Calculated properties

Calculations on RbLi2Ga2(BO3)3 (P2/c) (at 600 K) with r2SCAN meta-GGA yield an isochoric heat capacity Cv of 3.02 MJ/(m³ K).

Calculations on manganese hexacyanoosmate(II) (Mn₂Os(CN)₆) (P3̄1m) (temp. 300 K) with r2SCAN meta-GGA yield an isochoric heat capacity Cv of 2.03 MJ/(m³ K).

Calculations on BaC₂O₆Sr (C2/c) (temp. 300 K) with r2SCAN meta-GGA yield an isochoric heat capacity Cv of 1.88 MJ/(m³ K).

With r2SCAN+U, we obtain for CrVMoO7 (P-1) (at 600 K) an isochoric heat capacity Cv of 2.66 MJ/(m³ K).

With r2SCAN meta-GGA, we obtain for B₃O₆Sb (C2) (temp. 600 K) an isochoric heat capacity Cv of 3.03 MJ/(m³ K).

Calculations on Ca2VO4 (I-42d) (at 600 K) with r2SCAN+U yield an isochoric heat capacity Cv of 2.59 MJ/(m³ K).

With r2SCAN+U, we obtain for Ba3NiO4 (R-3) (at 300 K) an isochoric heat capacity Cv of 2.00 MJ/(m³ K).

Calculations on natroxalate (sodium oxalate) (temp. 300 K) with r2SCAN meta-GGA yield an isochoric heat capacity Cv of 2.36 MJ/(m³ K).

With r2SCAN meta-GGA, we obtain for KV2SbO8 (Pnma) (at 300 K) an isochoric heat capacity Cv of 2.08 MJ/(m³ K) and a cubic anharmonic force as a percentage of the harmonic force at classical thermal displacements of 14.

With r2SCAN meta-GGA, we obtain for C₂CuNa (P4/mmm) (temp. 300 K) an isochoric heat capacity Cv of 1.91 MJ/(m³ K).

With r2SCAN meta-GGA, we obtain for NASICON-type O₁₂P₃TlZr₂ (temp. 300 K) an isochoric heat capacity Cv of 1.87 MJ/(m³ K).